We ran r2SCAN+U+rVV10 on CsAg2MoCl8 (P-1) and found that its field gradient Vzz (Mo) is -9.02 ×10²¹ V/m², its field gradient's asymmetry (Mo) is 0.36, its quadrupole coupling size (Mo) is 4.80 MHz and its highest NQR line (Mo) is 1.41 MHz.